Simulation summary

Formula, Symmetry, System, Method, Remark, Result
Cu2NiGeO5, "C2/m, #12", -, r2SCAN+rVV10, doubtful: it includes the strain energy of another functional's geometry, formation energy -1.19 eV/atom
FeRh5Pt4, "P4/mmm, #123", -, DFT-r2SCAN, -, calculated E_g 0.00 eV
Sc5S7 (101) surface, "C2/m, #12", -, DFT-PBEsol, -, work function 4.52 eV
CsAcPtO3, "C2/m, #12", -, r2SCAN shifted to the HSE06 gap, -, calculated onset energy in excess of the band gap E_g 1.24 eV; energy at which direct absorption first reaches 10 per micrometre 3.49 eV; coefficient of direct absorption for 589 nm light 0.00 per μm; ideal PCE at 0.5 μm absorber thickness (direct transitions only) 3.1 %
Pd5TlAs, P4/mmm, -, PBEsol+SOC, -, plasma frequency along the a axis 2.9 eV; plasma energy along the c axis 3.5 eV
Cs2MgU3O12, "R-3m, #166", -, DFT-r2SCAN, -, V/N 18.0 Å^3/atom
AcAu3Sc4O12, "Im-3, #204", -, r2SCAN shifted to the HSE06 gap, -, energy at which direct absorption first reaches 10 per micrometre 3.89 eV; coefficient of direct absorption for 589 nm light 0.00 per μm; ideal PCE at 0.5 μm absorber thickness (direct transitions only) 1.0 %
BaCaAg2Sn2, "Imm2, #44", -, DFT-HSE06, -, formation energy -0.54 eV/atom
Pb2NbO2(SeO3)2Cl, P21, "(001) surface, ending in Cl over Pb and O, from the bulk band edges", DFT-HSE06, -, surface EA 4.03 eV
LaYIn6, "P-6m2, #187", -, DFT-r2SCAN, -, zz component of the La electric-field-gradient tensor in its principal axis system 1.69 ×10²¹ V/m²; EFG asymmetry parameter η at the La site 0.00; size of the La NMR quadrupolar coupling C_Q 8.44 MHz; highest nuclear quadrupole resonance frequency of lanthanum 1.81 MHz
Sr6PtAg2, "P21/c, #14", -, DFT-r2SCAN, -, zz component of the Ag electric-field-gradient tensor in its principal axis system 3.22 ×10²¹ V/m²; EFG asymmetry parameter η at the Ag site 0.81
hexagonal Zr3Al3C5(0001) on top of orthorhombic SnS(100), -, -, r2SCAN+rVV10 with HSE06 band edges, this method failed a lab check: a barrier's change between two metals on one substrate, hole barrier height 0.88 eV
Sb3AsTe3, R-3m, -, r2SCAN+rVV10, -, rigidity modulus 22.1 GPa; elastic modulus 55 GPa
Bi4Te5S, "Cm, #8", -, r2SCAN+SOC, "The undoped crystal's own electrons and holes change the coefficient by 10 μV/K or more up to 10¹⁹ per cm³ at 300 K, up to 10²⁰ at 600 K and up to 10²⁰ at 900 K, and the second set's often at heavier doping and lower temperature too. Those values, of which some even have their sign reversed, hang on the gap, and on giving electrons and holes the same relaxation time. r2SCAN usually makes a gap too narrow. HSE06 gives these bands a gap of 0.04 eV", "σ_3/τ (undoped, 300 K) 0.23 ×10¹⁸ per Ω m s; σ_3/τ (undoped, 600 K) 0.80 ×10¹⁸ per Ω m s; σ_3/τ (undoped, 900 K) 1.8 ×10¹⁸ per Ω m s"
NaInUCl6, "P-31c, #163", -, r2SCAN+U, -, site-projected magnetic moment of U 1.89 Bohr magnetons
CuInCl4, "I-4, #82", -, r2SCAN+rVV10, -, electron eff. mass (ab plane) 0.48 m₀; electron effective mass m_e* along the c direction 0.52 m₀
C6H8N3O9PPb, P-1, -, r2SCAN+rVV10, -, 6s orbital population per Pb atom (occupied states) 1.9; occupied Pb 6s band centre relative to the VBM -4.63 eV; 6p orbital population per Pb atom (occupied states) 0.9; occupied Pb 6p band centre relative to the VBM -3.72 eV; 2p orbital population per C atom (occupied states) 2.9; occupied C 2p band centre relative to the VBM -4.51 eV
Cs2RbHg3F12, C2, -, DFT-r2SCAN, -, hole eff. mass (b direction) 3.1 m₀; effective hole mass along a direction tilted 28° from the normal to the a–b plane 5.0 m₀; m_h* at 8° from [10−1] 36 m₀
2H-WSe2, "P63/mmc, #194", "Sb at the Se position (Sb_Se), in the growth that favours it most", r2SCAN+rVV10 with HSE06 band edges, -, defect formation energy of the 0 charge state for E_F at the valence band edge 1.58 eV; defect formation energy of the -1 charge state for E_F at the valence band edge 1.67 eV
Ga2Te5, Cmc21, -, r2SCAN+rVV10 with HSE06 band edges, -, n-type Fermi-level limit below the conduction band edge 0.20 eV
Ag4Zn2Al5, C2/m, -, DFT-r2SCAN, -, density of states at the Fermi level 0.19 per eV per atom
Pd4SnTe, "Cmcm, #63", -, DFT-r2SCAN, -, ε_2 at 3 eV excluding the intraband (Drude) term 11; ε_2 at 5 eV excluding the intraband (Drude) term 7.1
Rb4ThMo4O16, C2/c, "N on O's site, site 8f at 0.06 0.44 0.37", r2SCAN with HSE06 band edges, further charges may be stable, 300 K emission peak width (FWHM) for capture of a CBM electron by the 0 charge state 0.69 eV
C16H17F3N2O2, "P-1, #2", -, r2SCAN+rVV10, -, 2p orbital population per C atom (occupied states) 2.7; occupied C 2p band centre relative to the VBM -5.28 eV; 1s orbital population per H atom (occupied states) 0.7; occupied H 1s band centre relative to the VBM -5.59 eV; 2p orbital population per O atom (occupied states) 4.6; occupied O 2p band centre relative to the VBM -3.54 eV